Q: What does r2SCAN give for Y2CoRhGa (space group Imm2)?
A: The nearest neighbours (Co–Rh) is 2.46 Å, the nearest neighbours (Co–Ga) is 2.52 Å and the nearest neighbours (Y–Co) is 2.85 Å.

Task: estimate the r2SCAN+rVV10 result for NaAg2ICl6 (space group P1).
Answer: nearest neighbours (Ag–Cl) 2.52 Å, nearest neighbours (I–Cl) 2.52 Å and nearest neighbours (Na–Cl) 2.64 Å

Q: What does r2SCAN+rVV10 give for SrCdGeSe4 (space group Ama2)?
A: The nearest neighbours (Ge–Se) is 2.33 Å, the nearest neighbours (Cd–Se) is 2.58 Å and the nearest neighbours (Sr–Se) is 3.16 Å.

Q: What does r2SCAN give for Ti₃V₃Pd₂ (space group No. 25)?
A: The nearest neighbours (Ti–V) is 2.42 Å, the nearest neighbours (V–V) is 2.43 Å, the nearest neighbours (Ti–Ti) is 2.44 Å and the nearest neighbours (Ti–Pd) is 2.72 Å.

Q: What does r2SCAN give for LaNiSn₂ (space group No. 63)?
A: The nearest neighbours (Ni–Sn) is 2.48 Å and the nearest neighbours (La–Sn) is 3.41 Å.

Q: What does r2SCAN+rVV10 give for GdOI (space group No. 129)?
A: The nearest neighbours (Gd–O) is 2.28 Å and the nearest neighbours (Gd–I) is 3.37 Å.

Task: estimate the r2SCAN result for La₂Al₂Sn (space group No. 63).
Answer: nearest neighbours (Al–Al) 2.54 Å, nearest neighbours (Al–Sn) 2.73 Å, nearest neighbours (La–Sn) 3.31 Å and nearest neighbours (La–Al) 3.37 Å

Task: estimate the r2SCAN result for PtIrO₄ (space group No. 109).
Answer: nearest neighbours (Ir–O) 1.95 Å and nearest neighbours (Pt–O) 1.98 Å

Q: What does r2SCAN+rVV10 give for TlAcTe2 (space group R-3m)?
A: The nearest neighbours (Ac–Te) is 3.33 Å and the nearest neighbours (Tl–Te) is 3.50 Å.

Task: estimate the r2SCAN result for LiAg2SbCl6 (space group R3).
Answer: nearest neighbours (Ag–Cl) 2.60 Å, nearest neighbours (Li–Cl) 2.61 Å and nearest neighbours (Sb–Cl) 2.64 Å

Task: estimate the r2SCAN result for orthorhombic perovskite strontium hafnate (space group No. 62).
Answer: nearest neighbours (Hf–O) 2.08 Å and nearest neighbours (Sr–O) 2.53 Å

Task: estimate the r2SCAN result for Hf2CoPd (space group C2/m).
Answer: nearest neighbours (Hf–Co) 2.60 Å and nearest neighbours (Hf–Pd) 2.76 Å

Q: What does r2SCAN give for AmRe₃O₁₂ (space group No. 176)?
A: The nearest neighbours (Re–O) is 1.70 Å and the nearest neighbours (Am–O) is 2.44 Å.

Q: What does r2SCAN+rVV10 give for Rb₂AgSn₃S₈ (space group No. 160)?
A: The nearest neighbours (Sn–S) is 2.55 Å, the nearest neighbours (Ag–S) is 2.61 Å and the nearest neighbours (Rb–S) is 3.12 Å.

Q: What does r2SCAN give for Sr₆MgZn (space group No. 139)?
A: The nearest neighbours (Sr–Mg) is 3.51 Å, the nearest neighbours (Sr–Zn) is 3.51 Å and the nearest neighbours (Sr–Sr) is 3.92 Å.

Task: estimate the r2SCAN result for KPuF₆ (space group No. 163).
Answer: nearest neighbours (Pu–F) 2.06 Å and nearest neighbours (K–F) 2.64 Å

Task: estimate the r2SCAN+U result for Al19CrO30 (space group P1).
Answer: nearest neighbours (Al–O) 1.83 Å and nearest neighbours (Cr–O) 1.95 Å

Q: What does r2SCAN give for Zr3Pt12Ga (space group P4/mmm)?
A: The nearest neighbours (Pt–Ga) is 2.78 Å, the nearest neighbours (Pt–Pt) is 2.78 Å and the nearest neighbours (Zr–Pt) is 2.80 Å.

Task: estimate the r2SCAN result for Zn₃Se₂S (space group No. 9).
Answer: nearest neighbours (Zn–S) 2.34 Å and nearest neighbours (Zn–Se) 2.44 Å

Task: estimate the r2SCAN result for Ni2B (space group C2/m).
Answer: nearest neighbours (B–B) 1.83 Å and nearest neighbours (Ni–B) 2.01 Å

Task: estimate the r2SCAN result for La₆In₅Ge (space group No. 65).
Answer: nearest neighbours (La–Ge) 3.31 Å and nearest neighbours (La–In) 3.34 Å

Task: estimate the r2SCAN+rVV10 result for PdZr₂Te₄ (space group No. 12).
Answer: nearest neighbours (Pd–Te) 2.81 Å and nearest neighbours (Zr–Te) 2.89 Å

Task: estimate the r2SCAN result for LaZnGe2 (space group P21/m).
Answer: nearest neighbours (Zn–Ge) 2.44 Å and nearest neighbours (La–Ge) 3.17 Å

Task: estimate the r2SCAN+U+rVV10 result for Tl₂AgMnCl₆ (space group No. 87).
Answer: nearest neighbours (Mn–Cl) 2.42 Å, nearest neighbours (Ag–Cl) 2.56 Å and nearest neighbours (Tl–Cl) 3.30 Å